Simulation summary

monoclinic Ga<sub>2</sub>Sb<sub>2</sub>Se<sub>3</sub>Te<sub>3</sub> (space group Cm)
functional: LDA
cell volume V: 534.0 Å³
number of atoms in the cell: 20
volume per atom: 26.70 Å³

monoclinic Hg<sub>4</sub>CdS<sub>2</sub>Se<sub>3</sub> (space group Cm)
functional: Stillinger-Weber (force field)
cell volume V: 536.4 Å³
number of atoms in the cell: 20

trigonal PaO<sub>2</sub>F (space group P-3m1)
functional: r2SCAN+rVV10
cell volume V (8 atoms): 112.6 Å³

trigonal B<sub>4</sub>P<sub>3</sub>Sb (space group P3m1)
functional: HSE06
cell volume V (Z = 1): 104.4 Å³

rhombohedral SiC<sub>3</sub> (space group R3m)
functional: GGA-PBEsol
cell volume V (hexagonal axes, Z = 3): 96.68 Å³

tetragonal CdCaBa (space group I4mm)
functional: GGA-PBEsol
cell volume V (6 atoms): 221.4 Å³

PtAg2 (space group P63/mmc)
functional: r²SCAN
cell volume V (6 atoms): 98.04 Å³

rhombohedral Ir<sub>3</sub>La<sub>2</sub>Si (space group R-3m)
functional: r²SCAN
cell volume V (hexagonal axes): 336.6 Å³
number of formula units Z: 3
volume per atom: 18.70 Å³

TaTi2RuO8 (space group Pmmm)
functional: PET-OMat-S (machine-learned potential)
cell volume V: 133.8 Å³
number of formula units Z: 1

cubic AuSbSn (space group F-43m)
functional: N12
cell volume V: 305.7 Å³
number of formula units Z: 4

monoclinic Sn<sub>2</sub>Mg<sub>8</sub>Se<sub>5</sub>STe<sub>4</sub> (space group Pm)
functional: SevenNet-0 (machine-learned potential)
cell volume V: 484.4 Å³
number of formula units Z: 1
volume per atom: 24.22 Å³

Pb3Ge2Se2Te3 (space group R3m)
functional: PET-OMAD-S (machine-learned potential)
cell volume V (hexagonal axes, 30 atoms): 850.0 Å³

tetragonal In<sub>3</sub>CuLa<sub>4</sub> (space group P4/mmm)
functional: PET-OMat-S (machine-learned potential)
cell volume V (8 atoms): 234.0 Å³
volume per atom: 29.26 Å³

tetragonal barium hydride iodide (space group P4/nmm)
functional: r2SCAN+rVV10
cell volume V: 170.8 Å³
number of formula units Z: 2
volume per atom: 28.47 Å³

cubic TcLuBa<sub>2</sub>O<sub>6</sub> (space group Fm-3m)
functional: r²SCAN
cell volume V (Z = 4): 571.2 Å³

tetragonal Sn<sub>2</sub>HfBa<sub>3</sub>O<sub>9</sub> (space group P4/mmm)
functional: r²SCAN
cell volume V: 213.6 Å³
number of atoms in the cell: 15

monoclinic Cd<sub>12</sub>Se<sub>9</sub>TeS<sub>2</sub> (space group Cm)
functional: Stillinger-Weber (force field)
cell volume V: 1328 Å³
number of formula units Z: 2

Al2SeS (space group P3m1)
functional: PBE+D3(BJ)
cell volume V: 366.9 Å³
number of atoms in the cell: 16

hexagonal tin (space group P6<sub>3</sub>/mmc)
functional: PET-OMAD-S (machine-learned potential)
cell volume V: 278.3 Å³
number of atoms in the cell: 8

tetragonal germanium (space group P4<sub>2</sub>/mnm)
functional: MS-PBEl
cell volume V: 315.4 Å³
number of atoms in the cell: 12

Tl6SeCl4 (space group P4/mnc)
functional: r2SCAN+rVV10
cell volume V (22 atoms): 643.5 Å³

Mg2Al2Se5 (space group P-3m1)
functional: r2SCAN+rVV10
cell volume V: 207.9 Å³
number of formula units Z: 1

monoclinic BiCdZn<sub>3</sub> (space group P2<sub>1</sub>/m)
functional: GGA-PBEsol
cell volume V: 192.3 Å³
number of formula units Z: 2
volume per atom: 19.23 Å³

orthorhombic vanadia (space group Cmmm)
functional: AM05
cell volume V (14 atoms): 158.9 Å³
volume per atom: 11.35 Å³

ZrSi4C5 (space group R3m)
functional: r²SCAN
cell volume V (hexagonal axes, 30 atoms): 344.5 Å³

InGaAlAs3 (space group P3m1)
functional: r²SCAN
cell volume V: 147.8 Å³
number of atoms in the cell: 6
volume per atom: 24.63 Å³

orthorhombic Ir<sub>2</sub>Mn<sub>3</sub>CrTi<sub>6</sub> (space group Amm2)
functional: r²SCAN
cell volume V (Z = 2): 335.2 Å³

tellurium-I
functional: revPBE
remark: doubtful: it relaxed to a cell whose proportions differ from the given one's by over 8%
cell volume V (3 atoms): 112.3 Å³

rhombohedral PdFe<sub>4</sub> (space group R-3m)
functional: GGA-PBE
cell volume V (hexagonal axes): 190.4 Å³
number of formula units Z: 3
volume per atom: 12.69 Å³

monoclinic Th<sub>4</sub>Ge<sub>3</sub>N<sub>2</sub> (space group C2/m)
functional: r2SCAN+rVV10
cell volume V: 427.0 Å³
number of formula units Z: 2

ScTa2Ru3 (space group P4/mmm)
functional: GGA-PBEsol
cell volume V (Z = 1): 93.64 Å³

rhombohedral GeHf<sub>5</sub>N<sub>8</sub> (space group R-3m)
functional: PET-MAD-S 1.6 (machine-learned potential)
cell volume V (hexagonal axes): 529.9 Å³
number of formula units Z: 3